First-principles data

compound & space group & system & functional & frequency below which heat is carried (50%) [cm-1] & frequency below which heat is carried (90%) [cm-1] \\
\hline
AlCdF$_{6}$Na & Pnma & at 300 K & r²SCAN & 53 & 460 \\
SrCaSe2 & R-3m & at 600 K & r²SCAN+rVV10 & 75 & 129 \\